First-principles data

Crystal  Case  Functional  Lowest barrier to long-range interstitial Cu migration from a machine-learned interatomic potential [eV]
pseudobrookite-type magnesium dititanate  ion: Cu, by: interstitial, directions: 1  a learned potential (on structures that it relaxed and DFT didn't)  0.92